Calculated properties

## C7H7ClN2 in Cc
r2SCAN+rVV10 results
C11: 35.0 GPa
C12: 14.1 GPa
C13: 13.5 GPa
C22: 27.2 GPa
C23: 12.2 GPa
C33: 20.4 GPa

## Sc<sub>2</sub>CuGa in Fm-3m, cubic
r2SCAN results
C11: 141 GPa
C12: 68.3 GPa
C44: 67.3 GPa

## La<sub>2</sub>Ir<sub>4</sub>AgGe<sub>3</sub> in P-4m2, tetragonal
r2SCAN results
C11: 209 GPa
C12: 125 GPa
C13: 129 GPa
C33: 215 GPa
C44: 47.3 GPa
C66: 55.4 GPa

## BaHfSe3 in P63/mmc
r2SCAN+rVV10 results
remark: elastically unstable
C11: 84.3 GPa
C12: 30.0 GPa
C13: 13.4 GPa
C33: 109 GPa
C44: -13.0 GPa